DFT results

Compound; Space group; System; Functional; Remark; Total magnetic moment per atom [μB/atom]; observed
Sr2Co(OH)6; P2_1/c; -; r2SCAN+U; -; 0.0; -
NbO(PO4) (niobium oxyphosphate); Cc; -; DFT (r2SCAN); -; 0.0; -
Y4ZrSi; Pbcm; -; DFT (r2SCAN); the magnetic order is undecided; 0.3; -
Cu2CoCrO4; P-3m1; spins parallel; DFT (r2SCAN); -; 0.4; -
Na3Eu(CO3)3; Ama2; -; DFT (r2SCAN); -; 0.4; -
ScFe12; I4/mmm; -; DFT (r2SCAN); -; 2.3; -
CoInGaO4; Imma; -; r2SCAN+U; -; 0.0; -
Hf5TaVC3; P3m1; -; DFT (r2SCAN); -; 0.2; -
tetragonal diiron boride; I4/mcm; -; rev-vdW-DF2; -; 1.2; saturation moment per atom 1.27 μB (CuAl2 type)
Ba2SrRuO6; I4/m; -; hybrid DFT (HSE06); -; 0.2; -
Mg2FeRuO6; R3; -; r2SCAN+U; -; 0.2; -
LaMnGa4; Cmcm; -; DFT (r2SCAN); -; 0.0; -